Calculated properties

According to revTPSS, AlBiO₃ in No. 160 has a volume of the conventional unit cell (hexagonal axes) of 165.9 Å³ and a number of atoms in the cell of 15.

At the PET-OMat-S (machine-learned potential) level, Ga₂Pd₆Sc in No. 12 shows a cell volume V (18 atoms) of 283.5 Å³ and a volume per atom of 15.75 Å³.

At the GGA-PBEsol level, CrF₆Sr in No. 225 shows a unit cell volume (32 atoms) of 598.7 Å³ and a volume per atom of 18.71 Å³.

According to GGA-PBE, CuZn4O5 in R3m has a volume of the conventional unit cell (hexagonal axes, 30 atoms) of 367.9 Å³.

According to r2SCAN+rVV10, K4La3PrSe8 in R-3m has a unit cell volume (hexagonal axes) of 1517 Å³ and a number of atoms in the cell of 48.

At the r²SCAN level, Ca₂Ge₄Mg₄Y in No. 71 shows a cell volume V of 484.9 Å³ and a number of atoms in the cell of 22.

At the SevenNet-0 (machine-learned potential) level, BaNb₂O₆ (barium metaniobate) in No. 55 shows a cell volume V (18 atoms) of 262.6 Å³ and a volume per atom of 14.59 Å³.

At the vdW-DF3-opt1 level, Ag₂MgS₃SeSn in No. 8 shows a volume of the unit cell (16 atoms) of 387.1 Å³.

At the r²SCAN level, BiLaLi₂S₄ in No. 10 shows a unit-cell volume of 177.9 Å³, a number of atoms in the cell of 8 and a volume per atom of 22.24 Å³.

At the r²SCAN level, RbLiWO4 in P63 shows a volume of the conventional unit cell of 254.1 Å³, a number of atoms in the cell of 14 and a volume per atom of 18.15 Å³.

At the GGA-PBEsol level, Co3Si in P63/mmc shows a cell volume V (8 atoms) of 80.80 Å³.

At the r2SCAN+rVV10 level, Cl₆Cu₂Re in No. 150 shows a conventional cell volume of 582.7 Å³, a number of atoms in the cell of 27 and a volume per atom of 21.58 Å³.

According to SevenNet-0 (machine-learned potential), Ti3AlO in Cmcm has a cell volume V (20 atoms) of 280.5 Å³.

According to r2SCAN+D3(BJ), AuC₈CuN₆ in No. 8 (remark: doubtful: it relaxed to a cell whose proportions differ from the given one's by over 8%) has a conventional cell volume (Z = 2) of 458.1 Å³.

At the rev-vdW-DF2 level, Hf₃PtS₄Te₄ in No. 10 shows a unit cell volume (12 atoms) of 308.7 Å³ and a volume per atom of 25.73 Å³.

At the r²SCAN level, BiHfPb in No. 70 shows a volume of the conventional unit cell (Z = 16) of 1275 Å³.